r²SCAN predicts that monoclinic Ca3Ce2UN6 (C2/m, no. 12) has a total magnetic moment of 0.00 μB per formula unit.

WC gives cubic TiWCo4 (F-43m, no. 216) a total magnetic moment of 0.03 μB per formula unit.

r²SCAN+rVV10 gives rhombohedral ZnTe (R-3, no. 148) a total magnetic moment of 0.00 μB per formula unit.

HSEsol predicts that rhombohedral Bi12In19IrO48 (R-3, no. 148) has a total magnetic moment of 0.00 μB per formula unit.

PBE gives tetragonal Tl3CoCl5 (I4/mcm, no. 140) a total magnetic moment of 0.00 μB per formula unit.

r²SCAN gives ZrPd2Cu (Pmmn) a total magnetic moment of 0.00 μB per formula unit.

r²SCAN+U predicts that Cs4Ni3O5(O2) (C2/m) (remark: the magnetic order is undecided) has a total magnetic moment of 2.00 μB per formula unit.

revTPSS gives tetragonal Co9Pt2Pd (P4/mmm, no. 123) (remark: another spin order may be lower) a total magnetic moment of 17.49 μB per formula unit.

r²SCAN predicts that rhombohedral BaPd3Si5 (R3m, no. 160) has a total magnetic moment of 0.00 μB per formula unit.

PBE predicts that cubic Sr2MgReO6 (Fm-3m, no. 225) (remark: another spin order may be lower) has a total magnetic moment of 0.96 μB per formula unit.

PBEsol+SOC gives Mn2SnO4 (Cmmm) a total magnetic moment of 0.00 μB per formula unit.

HSE06 gives rhombohedral Ba2Mg(BO3)2 (R-3m, no. 166) a total magnetic moment of 0.00 μB per formula unit.

r²SCAN gives UCo4B4 (P42/nmc) a total magnetic moment of 0.00 μB per formula unit.

r²SCAN predicts that monoclinic Mn2Au5 (C2/m, no. 12) has a total magnetic moment of 0.00 μB per formula unit.

r²SCAN+rVV10 predicts that tetragonal YTe2 (P4/nmm, no. 129) has a total magnetic moment of 0.00 μB per formula unit.

r²SCAN gives tetragonal Pd4Be3 (P4/mmm, no. 123) a total magnetic moment of 0.00 μB per formula unit.